DFT results

Tl2BaMnBr6 [P21/c, no. 14]
functional: r2SCAN+U+rVV10
manganese electric field gradient (Vzz): 0.65 ×10²¹ V/m²
Mn-site field-gradient asymmetry parameter: 0.52
magnitude of e²qQ/h at the Mn site: 5.19 MHz
highest-frequency Mn NQR line: 1.49 MHz

ordered SrSi1.5Ge0.5 [Pmm2, no. 25]
functional: PET-OMat-S (machine-learned potential)
VRH shear modulus G: 17.06 GPa
VRH Young's modulus: 45.20 GPa
ν (Hill average): 0.325
speed of sound (longitudinal, polycrystalline): 4.156 km s⁻¹
polycrystalline transverse sound velocity: 2.117 km s⁻¹
ΘD (elastic): 244.3 K

Mn3Ga4 (10-11) [R-3m, no. 166], 3.5 Å film
functional: r2SCAN+rVV10
remark: doubtful: it includes the strain energy of another functional's geometry
surface energy σ: 1.36 J m⁻²

6H-BaTiO3, mobile holes (h⁺)
functional: r2SCAN with spin–orbit coupling
thermopower S with 1e+18 carriers/cm³ at 600 K: 738 μV/K
thermopower S with 1e+19 carriers/cm³ at 600 K: 540 μV/K
thermopower S with 1e+20 carriers/cm³ at 600 K: 345 μV/K
thermopower S with 1e+21 carriers/cm³ at 600 K: 177 μV/K

In2Al3Sb5 [R3m]
functional: DFT (PBEsol)
unit-cell parameter a: 4.454 Å
c-axis length: 54.57 Å
density ρ: 4.886 g cm⁻³
average distance from each atom to its closest neighbor: 2.692 Å

ordered SrMg0.2Zn0.8 [P4/mmm, no. 123]
functional: DFT (r2SCAN)
reflectivity for light of wavelength 450 nm: 61 %
reflectivity for light of wavelength 550 nm: 62 %
reflectivity for light of wavelength 633 nm: 59 %
reflectivity for light of wavelength 650 nm: 58 %

CePt4In [F-43m], +2% biaxial strain in the (001) plane, other dimensions held
functional: hybrid DFT (HSE06)
strain energy per atom: 17.49 meV per atom
direction-averaged in-plane stress σip (positive for tension): 7.225 GPa

C14H16N14Zn [C2/m, no. 12]
functional: r2SCAN+rVV10
F_vib(50 K): 202 meV per atom
F_vib(100 K): 201 meV per atom
F_vib(200 K): 195 meV per atom
F_vib(298 K): 185 meV per atom
F_vib(600 K): 137 meV per atom
F_vib(1000 K): 36 meV per atom

MgInRhO4 [P4122, no. 91]
functional: DFT (r2SCAN)
conduction-band effective mass parallel to the ab plane: 0.47 m₀
effective electron mass in the c direction: 0.45 m₀

Ca2MnCu3As4 [P-4m2, no. 115]
functional: DFT (r2SCAN)
shear modulus of elasticity: 35.1 GPa
modulus of elasticity: 91.9 GPa
ν: 0.31
density ρ: 5.72 g cm⁻³
bulk modulus (K): 81.1 GPa
universal anisotropy index A^U: 0.25

ordered Hf0.25Ti0.75O2 [P-1, no. 2]
functional: r2SCAN shifted to the HSE06 gap
direct absorption edge (α = 1 μm⁻¹): 4.18 eV
theoretical absorption onset energy minus bandgap: 0.12 eV
direct absorption edge (α = 10 μm⁻¹): 4.39 eV
α at 589 nm (direct transitions only): 0.00 per μm
ideal solar cell efficiency for a 0.5 μm thick absorber with direct absorption only: 0.0 %

CmBr3 [Cmcm, no. 63]
functional: r2SCAN+rVV10
hull distance: 0.0 meV per atom
cohesive energy Ec: 4.20 eV atom⁻¹
density ρ: 6.92 g cm⁻³
net magnetic moment: 0.00 μB per formula unit
ΔEf with SOC: -2.032 eV atom⁻¹

Na4Pm3PuS8 [R-3m]
functional: DFT (r2SCAN)
average volume per atom: 24.0 Å³/atom

Ti2RhAu [P4/mmm, no. 123]
functional: DFT (r2SCAN)
ε′(633 nm): -4.6
imaginary permittivity ε″ at 633 nm: 16

I-42d SiO2(001) on P43212 Y2Ge2O7(001)
functional: r2SCAN+rVV10
d_min (film–substrate): 1.59 Å

α-Ta2C [P-3m1, no. 164], dilute limit of Ga doping
functional: DFT (r2SCAN)
remark: it replaces Ta; with a chemical potential of -0.64 eV for the replaced atom
heat of solution ΔH_sol from the pure element: 2.17 eV